Simulation summary

[HSE] HfMgPd2Sb2 [No. 122]: calculated least direct gap = 0.52 eV, calculated band gap with spin-orbit coupling = 0.45 eV, calculated least direct gap with spin-orbit coupling = 0.52 eV
[HSE] AgInMg2Se4 [No. 31]: calculated least direct gap = 2.26 eV
[HSE] O5PW [No. 19]: calculated least direct gap = 0.94 eV
[HSE] FrY(BH4)4 [I41/a]: calculated least direct gap = 7.46 eV, calculated band gap with spin-orbit coupling = 7.43 eV, calculated least direct gap with spin-orbit coupling = 7.45 eV
[HSE] C12H11BrN2O2 [No. 2]: calculated least direct gap = 3.40 eV, calculated band gap with spin-orbit coupling = 3.40 eV
[HSE] H6LiMg2Re [No. 166]: calculated least direct gap = 3.10 eV, calculated band gap with spin-orbit coupling = 2.96 eV, calculated least direct gap with spin-orbit coupling = 2.99 eV
[HSE] O10Sr2W3 [No. 12]: calculated least direct gap = 0.87 eV
[HSE] CdNi2Cl6 [P-31m]: calculated least direct gap = 4.53 eV